Simulation summary

LaScO3/KTaO3 on KTaO3(001) was studied in a dielectric-dependent hybrid with spin–orbit coupling, where its hole barrier from the first layer into the second equals 0.128 eV, its theoretical first layer's gap equals 6.200 eV and its theoretical second layer's gap equals 3.775 eV. Within a dielectric-dependent hybrid with spin–orbit coupling, the KTaO3/CaHfO3 interface grown on KTa0.5Sb0.5O3(001) is found to have a hole barrier from the first layer into the second of 0.216 eV, a theoretical first layer's gap of 3.784 eV and a theoretical second layer's gap of 6.714 eV. Within HSE06 with spin–orbit coupling, the GaAs/In0.4375Al0.5Ga0.0625P interface grown on GaAs(001) is found to have a hole barrier from the first layer into the second of 0.774 eV, a theoretical first layer's gap of 1.304 eV and a theoretical second layer's gap of 2.164 eV. Within HSE06 with spin–orbit coupling, the CdS0.8125Se0.1875/InP interface grown on InP(110) is found to have a hole barrier from the first layer into the second of -0.744 eV, a theoretical first layer's gap of 1.914 eV and a theoretical second layer's gap of 1.384 eV. Within a dielectric-dependent hybrid with spin–orbit coupling, SrSnO3/LaScO3 on K0.5Na0.5Ta0.25Nb0.75O3(001) is found to have a hole barrier from the first layer into the second of -0.873 eV, a theoretical first layer's gap of 4.612 eV and a theoretical second layer's gap of 6.213 eV. Within HSE06 with spin–orbit coupling, Cd0.0625Mg0.9375Se0.9375Te0.0625/InP on InP(110) is found to have a hole barrier from the first layer into the second of -1.045 eV, a theoretical first layer's gap of 3.075 eV and a theoretical second layer's gap of 1.384 eV. Within HSE06 with spin–orbit coupling, the In0.0625Ga0.9375P0.75Sb0.25/GaAs interface grown on GaAs(001) is found to have a hole barrier from the first layer into the second of 0.068 eV, a theoretical first layer's gap of 1.531 eV and a theoretical second layer's gap of 1.304 eV. the β-Al0.5Ga1.5O3/β-AlIn0.25Ga0.75O3 interface grown on β-Ga2O3(−201) was studied in a dielectric-dependent hybrid with spin–orbit coupling (remark: this method failed a lab check: barrier for holes), where its hole barrier from the first layer into the second equals 0.024 eV. the KTaO3/KTa0.75Nb0.25O3 interface grown on KTa0.75Nb0.25O3(001) was studied in a dielectric-dependent hybrid with spin–orbit coupling, where its hole barrier from the first layer into the second equals -0.054 eV, its theoretical first layer's gap equals 3.772 eV and its theoretical second layer's gap equals 3.450 eV. the PbTiO3/YGa0.5Lu0.5O3 interface grown on LSAT(001) was studied in a dielectric-dependent hybrid with spin–orbit coupling, where its hole barrier from the first layer into the second equals 1.188 eV, its theoretical first layer's gap equals 2.300 eV and its theoretical second layer's gap equals 6.832 eV. GaSb/Hg0.4375Zn0.25Mg0.3125Se on GaSb(110) was studied in HSE06 with spin–orbit coupling, where its hole barrier from the first layer into the second equals 1.30 eV, its theoretical first layer's gap equals 0.593 eV and its theoretical second layer's gap equals 1.08 eV. Within HSE06 with spin–orbit coupling, the Al0.5Ga0.5As0.5P0.5/Ge interface grown on GaAs(110) is found to have a hole barrier from the first layer into the second of -1.068 eV, a theoretical first layer's gap of 1.983 eV and a theoretical second layer's gap of 0.711 eV. Within a dielectric-dependent hybrid with spin–orbit coupling, the Ba0.5Sr0.5Hf0.5Ti0.5O3/BaSnO3 interface grown on BaSnO3(001) is found to have a hole barrier from the first layer into the second of 0.527 eV, a theoretical first layer's gap of 4.182 eV and a theoretical second layer's gap of 3.031 eV. the β-Al0.75Ga1.25O3/β-Al0.5Ga1.5O3 interface grown on β-Al1.5Ga0.5O3(−201) was studied in a dielectric-dependent hybrid with spin–orbit coupling (remark: this method failed a lab check: barrier for holes), where its hole barrier from the first layer into the second equals -0.0972 eV. Within a dielectric-dependent hybrid with spin–orbit coupling, the β-Ga2O3/β-Al0.5In0.25Ga1.25O3 interface grown on β-Ga2O3(001) (remark: this method failed a lab check: barrier for holes) is found to have a hole barrier from the first layer into the second of -0.0669 eV. Within a dielectric-dependent hybrid with spin–orbit coupling, K0.5Ag0.5NbO3/KTaO3 on KTaO3(001) is found to have a hole barrier from the first layer into the second of 0.463 eV, a theoretical first layer's gap of 2.712 eV and a theoretical second layer's gap of 3.775 eV. Within a dielectric-dependent hybrid with spin–orbit coupling, the β-Al0.25Ga1.75O3/β-Al0.75Ga1.25O3 interface grown on β-Al0.5In0.25Ga1.25O3(−201) (remark: this method failed a lab check: barrier for holes) is found to have a hole barrier from the first layer into the second of 0.079 eV. Within a dielectric-dependent hybrid with spin–orbit coupling, KTaO3/KNbO3 on KTaO3(001) is found to have a hole barrier from the first layer into the second of -0.210 eV, a theoretical first layer's gap of 3.775 eV and a theoretical second layer's gap of 2.902 eV. the Ba0.5Pb0.5Hf0.25Ti0.75O3/KTaO3 interface grown on CaZrO3(001) was studied in a dielectric-dependent hybrid with spin–orbit coupling, where its hole barrier from the first layer into the second equals 0.725 eV, its theoretical first layer's gap equals 2.768 eV and its theoretical second layer's gap equals 3.732 eV. the β-Al1.25In0.25Ga0.5O3/β-AlIn0.25Ga0.75O3 interface grown on β-Al0.75Ga1.25O3(001) was studied in a dielectric-dependent hybrid with spin–orbit coupling (remark: this method failed a lab check: barrier for holes), where its hole barrier from the first layer into the second equals -0.0770 eV. the Zn0.5Mg0.5S0.125Se0.875/In0.0625Al0.9375As interface grown on GaAs(110) was studied in HSE06 with spin–orbit coupling, where its hole barrier from the first layer into the second equals -1.020 eV, its theoretical first layer's gap equals 2.947 eV and its theoretical second layer's gap equals 1.897 eV. Within HSE06 with spin–orbit coupling, the Si0.0625Ge0.9375/Zn0.375Cd0.625S interface grown on Ge(110) is found to have a hole barrier from the first layer into the second of 1.956 eV, a theoretical first layer's gap of 0.740 eV and a theoretical second layer's gap of 2.442 eV. Within a dielectric-dependent hybrid with spin–orbit coupling, the LaGa0.75Sc0.25O3/K0.5Na0.5TaO3 interface grown on SrTiO3(001) is found to have a hole barrier from the first layer into the second of 0.121 eV, a theoretical first layer's gap of 6.551 eV and a theoretical second layer's gap of 4.009 eV. the β-Ga2O3/β-Al0.75Ga1.25O3 interface grown on β-Ga2O3(001) was studied in a dielectric-dependent hybrid with spin–orbit coupling (remark: this method failed a lab check: barrier for holes), where its hole barrier from the first layer into the second equals 0.040 eV. Within a dielectric-dependent hybrid with spin–orbit coupling, the KNbO3/AgTa0.75Nb0.25O3 interface grown on YScO3(001) is found to have a hole barrier from the first layer into the second of -0.548 eV, a theoretical first layer's gap of 2.945 eV and a theoretical second layer's gap of 2.876 eV. the Al0.125Ga0.875N/In0.0625Al0.75Ga0.1875N interface grown on GaN(10−10) was studied in HSE06 with spin–orbit coupling (remark: this method failed a lab check: barrier for holes), where its hole barrier from the first layer into the second equals 0.335 eV. Within HSE06 with spin–orbit coupling, Zn0.4375Mg0.5625S0.3125Se0.6875/Ge on Ge(110) is found to have a hole barrier from the first layer into the second of -2.14 eV, a theoretical first layer's gap of 3.13 eV and a theoretical second layer's gap of 0.716 eV. the PbHf0.5Ti0.5O3/CaZr0.75Hf0.25O3 interface grown on PbHf0.5Ti0.5O3(001) was studied in a dielectric-dependent hybrid with spin–orbit coupling, where its hole barrier from the first layer into the second equals 1.290 eV, its theoretical first layer's gap equals 3.279 eV and its theoretical second layer's gap equals 6.223 eV. Within HSE06 with spin–orbit coupling, the Zn0.8125Cd0.1875S0.25Se0.75/Si0.125Ge0.875 interface grown on GaAs(110) is found to have a hole barrier from the first layer into the second of -1.543 eV, a theoretical first layer's gap of 2.239 eV and a theoretical second layer's gap of 0.764 eV. Within a dielectric-dependent hybrid with spin–orbit coupling, the Ba0.5Pb0.5SnO3/PbZrO3 interface grown on PbZrO3(001) is found to have a hole barrier from the first layer into the second of -0.916 eV, a theoretical first layer's gap of 2.950 eV and a theoretical second layer's gap of 3.495 eV. Within a dielectric-dependent hybrid with spin–orbit coupling, the β-Al1.5Ga0.5O3/β-AlGaO3 interface grown on β-Al1.5Ga0.5O3(001) (remark: this method failed a lab check: barrier for holes) is found to have a hole barrier from the first layer into the second of -0.165 eV. the β-Al1.5Ga0.5O3/β-Al1.25In0.25Ga0.5O3 interface grown on β-Al1.25In0.25Ga0.5O3(010) was studied in a dielectric-dependent hybrid with spin–orbit coupling (remark: this method failed a lab check: barrier for holes), where its hole barrier from the first layer into the second equals 0.003 eV.